{"formula": "AlRu2Ta", "sg": "P4/mmm", "xc": "PBEsol", "elastic constant C33 [GPa]": 446.6, "elastic constant C44 [GPa]": 136.6, "Drude plasma energy (mean over directions) [eV]": 2.786, "Drude plasma energy (in the basal plane) [eV]": 2.217, "Drude plasma energy (along c) [eV]": 3.667, "resistivity times mean free path, ρλ (mean over directions) [10⁻¹⁶ Ω m²]": 39.43}
{"formula": "BeMo25U", "sg": "R3m", "xc": "the learned potential PET-OMATPES, at its own relaxed structure and not DFT's", "volume in a learned potential, at its own relaxed structure [Å³ per atom]": 15.70, "formation energy in a learned potential, at its own relaxed structures [eV per atom]": 0.076, "energy above rivals in a learned potential, at its own relaxed structures [meV per atom]": 95}
{"formula": "As", "sg": "Cmce", "case": "sheet, 1 layer", "xc": "r²SCAN+D3(BJ)", "cleavage energy [J/m2]": 0.5}
{"formula": "Al4S8TcZn", "sg": "Pmn21", "case": "u: 6.0, double counting: following, kelvin: 600", "xc": "PBEsol+DMFT at 600 K with U = 6 eV, paramagnetic", "paramagnet's gap by DMFT [eV]": 0.3, "paramagnet's largest lasting local moment along one axis by DMFT [μB]": 0.9, "largest instantaneous local moment along one axis by DMFT [μB]": 1.53}